Ca3Al2 [P4_2/mnm] / r²SCAN / enthalpy of formation -0.23 eV atom⁻¹
TaBSe [R-3m] / r²SCAN+D4 / enthalpy of formation -0.89 eV atom⁻¹
HfW2O8 [P-3m1] / r²SCAN+rVV10 / enthalpy of formation -2.67 eV atom⁻¹
ScGaSi [Cmcm] / r²SCAN / enthalpy of formation -0.52 eV atom⁻¹